Simulation summary

Compound, Space group, Method, Result
MgHf2Ti, P4/mmm, r²SCAN, energy above the convex hull 65 meV/atom; energy of cohesion 4.73 eV/atom; density of states at the Fermi level 0.94 per eV per atom; bare linear specific-heat coefficient γb 8.84 mJ/(mol K²); ρ 8.47 g/cc; E_form (SOC) 0.055 eV/atom
orthorhombic Hf3AsN, "Cmcm, No. 63", r²SCAN, energy above the convex hull 0.0 meV/atom; energy of cohesion 6.68 eV/atom; density of states at the Fermi level 0.28 per eV per atom; bare linear specific-heat coefficient γb 3.30 mJ/(mol K²); ρ 12.97 g/cc; E_form (SOC) -1.334 eV/atom
hexagonal MoNi7, "P-6m2, No. 187", r²SCAN, energy above the convex hull 86 meV/atom; energy of cohesion 4.72 eV/atom; density of states at the Fermi level 0.93 per eV per atom; bare linear specific-heat coefficient γb 17.52 mJ/(mol K²); ρ 9.54 g/cc
tetragonal Sr2IrPt3Sb4, "P-4m2, No. 115", r²SCAN, energy above the convex hull 66 meV/atom; energy of cohesion 4.55 eV/atom; density of states at the Fermi level 0.57 per eV per atom; bare linear specific-heat coefficient γb 13.4 mJ/(mol K²); ρ 10.32 g/cc; E_form (SOC) -0.727 eV/atom
tetragonal La2Ir4ZnGa3, "P-4m2, No. 115", r²SCAN, energy above the convex hull 3 meV/atom; energy of cohesion 5.40 eV/atom; density of states at the Fermi level 0.39 per eV per atom; bare linear specific-heat coefficient γb 9.3 mJ/(mol K²); ρ 11.65 g/cc; E_form (SOC) -0.749 eV/atom
orthorhombic Nb3Rh2Ir3, "Pmmm, No. 47", r²SCAN, energy above the convex hull 33 meV/atom; energy of cohesion 7.01 eV/atom; density of states at the Fermi level 0.76 per eV per atom; bare linear specific-heat coefficient γb 14.32 mJ/(mol K²); ρ 14.43 g/cc; E_form (SOC) -0.570 eV/atom
Rh9Ir2Pt, P4/mmm, r²SCAN, energy above the convex hull 4 meV/atom; energy of cohesion 5.76 eV/atom; density of states at the Fermi level 1.17 per eV per atom; bare linear specific-heat coefficient γb 33.2 mJ/(mol K²); ρ 14.97 g/cc; E_form (SOC) -0.029 eV/atom
BaNi2In2, P4/nmm, r²SCAN, energy above the convex hull 195 meV/atom; energy of cohesion 3.43 eV/atom; density of states at the Fermi level 0.69 per eV per atom; bare linear specific-heat coefficient γb 8.10 mJ/(mol K²); ρ 7.17 g/cc